Simulation summary

Compound	Symmetry	Case	Functional	Remark	Result
delafossite PdCoO$_2$	-	at T = 300 K	r2SCAN+U	-	force from third-order IFCs as % of that from second-order IFCs at classical thermal displacements 12; percent 4-phonon contribution to τ⁻¹ of heat-carrying phonons 8; percentage of lattice thermal conductivity from wave-like tunnelling 0.00
BaBeS2	Ama2	-	r2SCAN shifted to the HSE06 gap	-	absorption threshold for vertical transitions at α = 1 μm⁻¹ 4.04 eV; calculated E$_{onset}$ − E$_g$ 0.26 eV; absorption threshold for vertical transitions at α = 10 μm⁻¹ 4.26 eV; α$_{direct}$ at λ = 589 nm 0.00 per μm; ideal PCE at 0.5 μm absorber thickness (direct transitions only) 0.0 %
Sn$_4$AgPt$_2$	R$\bar{3}$m	Sn-site Ga (4-fold site), substitution level 1/16	r2SCAN	-	N(E) within ~0.4 eV of E$_F$ 0.340 states/eV per atom
crystalline Ti3WN4 on amorphous ZrO2 with 4.5 O/nm² between them	-	-	r2SCAN with HSE06 band edges	a learned potential made the glass; doubtful	p-type Schottky barrier 3.261 eV
BaGe4O9	P321	Al on Ge's site, site 1a at 0 0 0	HSE06	-	acceptor ionization energy (0/-) 1.10 eV; charge-state transition level (0/-) under the CBM 4.10 eV
C19H18ClNO	P-1	-	HSE06	-	calculated band gap E$_g$ 3.69 eV
PbCu$_4$SiS$_4$Se$_2$	Cm	-2.4% equibiaxial strain in (001)	r2SCAN+SOC	-	N(E) within ~0.4 eV of E$_F$ 0.314 states/eV per atom
Al$_2$Ni$_3$	Fdd2	Ni-site Pt (site 1 of 2), substitution level 1/18	r2SCAN+rVV10	-	substitutional energy -0.61 eV
ordered Cd$_{0.75}$Hg$_{0.25}$Se$_{0.25}$S$_{0.75}$	Amm2	-	Stillinger-Weber (force field)	-	V/N 25.6 Å^3/atom
Mg$_2$GeSe$_4$	Fd$\bar{3}$m	at 1.5 gigapascals	r2SCAN	-	lowest Γ-point phonon frequency excluding acoustic modes (imaginary reported as negative) 65.87 cm^-1
La2Rh3Bi2	I213	-	r2SCAN	-	⟨q$_{Bader}$⟩(La) 1.50 e; ⟨q$_{Bader}$⟩(Rh) -0.79 e; ⟨q$_{Bader}$⟩(Bi) -0.30 e
Zn$_2$CaP$_2$	P$\bar{3}$m1	-	GW (G0W0@r2SCAN)	-	calculated smallest valence-to-conduction band separation at the same k-point 2.04 eV; quasi-particle pole strength at the valence band top 0.77; CBM quasiparticle weight Z 0.79; calculated energy gap including spin-orbit interaction 1.76 eV; calculated spin-orbit-corrected direct band-gap energy 2.03 eV